DFT results

At the r²SCAN+rVV10 level, AgIn5S8 (space group P-42m, #111) (at 300 K) shows a median group speed of heat-carrying modes in the direction of best heat conduction of 1.3 km/s and a κ-weighted median phonon lifetime for transport along the most conductive direction of 9.5 ps. At the r²SCAN+rVV10 level, ZrSeS2 (space group P2_1/m, #11) (at 300 K) shows a median speed of the phonons responsible for heat conduction along the hardest heat-flow direction of 1.4 km/s and a median relaxation time of heat-carrying phonons along the lowest-κ direction of 76 ps. At the DFT (r2SCAN) level, BaHf4(PO4)6 (space group R-3, #148) (at 300 K) shows a median velocity of the phonons responsible for heat conduction of 2.3 km/s. According to DFT (r2SCAN), Tl3PO4 (space group P63) (at 300 K) has a median velocity of the phonons responsible for heat conduction of 1.2 km/s. According to DFT (r2SCAN), KNaZnO2 (space group C2/c, #15) (at 300 K) has a median group speed of heat-carrying modes in the direction of best heat conduction of 2.0 km/s and a κ-weighted median phonon lifetime for transport along the most conductive direction of 1.0 ps. According to DFT (r2SCAN), copper(II) selenate (CuSeO4) (space group P-1, #2) (at 300 K) has a median speed of the phonons responsible for heat conduction along the hardest heat-flow direction of 1.2 km/s. At the DFT (r2SCAN) level, Na2Cu2TeO6 (space group C2/m, #12) (at 600 K) shows a median group speed of heat-carrying modes in the direction of best heat conduction of 2.9 km/s and a κ-weighted median phonon lifetime for transport along the most conductive direction of 2.9 ps. At the r²SCAN+rVV10 level, CsScGeS3 (space group P21/m) (at 300 K) shows a median group speed of heat-carrying modes in the direction of best heat conduction of 1.6 km/s and a κ-weighted median phonon lifetime for transport along the most conductive direction of 5.0 ps. According to DFT (r2SCAN), KPtIO6 (space group P312, #149) (at 600 K) has a median group speed of heat-carrying modes in the direction of best heat conduction of 2.4 km/s and a κ-weighted median phonon lifetime for transport along the most conductive direction of 5.7 ps. At the r²SCAN+U level, ZnMnTeO6 (space group P-31c, #163) (at 300 K) shows a median speed of the phonons responsible for heat conduction along the hardest heat-flow direction of 2.0 km/s and a median relaxation time of heat-carrying phonons along the lowest-κ direction of 8.6 ps. At the DFT (r2SCAN) level, CaSnIrO6 (space group P-31c, #163) (at 300 K) shows a median speed of the phonons responsible for heat conduction along the hardest heat-flow direction of 1.5 km/s and a median relaxation time of heat-carrying phonons along the lowest-κ direction of 17 ps. According to r²SCAN+rVV10, platinum(IV) sulfide (PtS2) (space group P6_3mc, #186) (at 300 K) has a median group speed of heat-carrying modes in the direction of best heat conduction of 2.5 km/s and a κ-weighted median phonon lifetime for transport along the most conductive direction of 62 ps. According to r²SCAN+rVV10, titanium oxydifluoride (TiOF2) (space group C222_1, #20) (at 600 K) has a median group speed of heat-carrying modes in the direction of best heat conduction of 3.1 km/s and a κ-weighted median phonon lifetime for transport along the most conductive direction of 1.5 ps. At the r²SCAN+rVV10 level, ytterbium oxychloride (YbOCl) (space group R-3m, #166) (at 600 K) shows a median group speed of heat-carrying modes in the direction of best heat conduction of 2.0 km/s and a κ-weighted median phonon lifetime for transport along the most conductive direction of 8.5 ps. According to DFT (r2SCAN), scandium selenite (Sc2(SeO3)3) (space group P6_3/m, #176) (at 300 K) has a median group speed of heat-carrying modes in the direction of best heat conduction of 2.1 km/s. According to r²SCAN+rVV10, ordered AuTe0.5S0.5 (space group Cm, #8) (at 300 K) has a median group speed of heat-carrying modes in the direction of best heat conduction of 1.3 km/s and a κ-weighted median phonon lifetime for transport along the most conductive direction of 21 ps.